DFT results

SevenNet-0+D3(BJ) (machine-learned potential) run on Rb2PdF6 (space group Fm-3m) finished: unit-cell volume = 633.9 Å³, number of atoms in the cell = 36
MACE-MPA-0 (machine-learned potential) run on Hf2ZrTiS8 (space group P-42m) finished: cell volume V = 242.3 Å³, number of atoms in the cell = 12, volume per atom = 20.19 Å³
DFT (PBEsol) run on MgYTeSe (space group Cm) finished: unit cell volume = 194.4 Å³, number of atoms in the cell = 8, volume per atom = 24.30 Å³
r²SCAN+rVV10 run on Ba2Pd6BiTe (space group C2/m) finished: unit-cell volume = 481.2 Å³, number of atoms in the cell = 20, volume per atom = 24.06 Å³
r2SCAN meta-GGA run on Au5Zn3 (space group Immm) finished: conventional cell volume (16 atoms) = 258.9 Å³, volume per atom = 16.18 Å³
MACE-MPA-0+D3(BJ) (machine-learned potential) run on fluorite-type silica (space group Fm-3m) finished: unit cell volume = 94.10 Å³, number of atoms in the cell = 12
r²SCAN+U run on Ti2NbO5 (space group C2) finished: unit cell volume (Z = 12) = 1047 Å³, volume per atom = 10.91 Å³
DFT (PBEsol) run on wurtzite indium arsenide finished: conventional cell volume = 112.9 Å³, number of formula units Z = 2, volume per atom = 28.24 Å³
DFT-LDA run on InCdF2Cl (space group P4mm) finished: cell volume V = 102.6 Å³, number of atoms in the cell = 5
r2SCAN meta-GGA run on EuCuTeF (space group P4/nmm) finished: unit cell volume (Z = 2) = 161.7 Å³
r2SCAN meta-GGA run on CrTi2Se4 (space group C2/m) finished: volume of the unit cell (14 atoms) = 284.8 Å³, volume per atom = 20.34 Å³
PBEsol+D3 run on LiCuGa2Se2S2 (space group C2) finished: cell volume V (Z = 2) = 320.3 Å³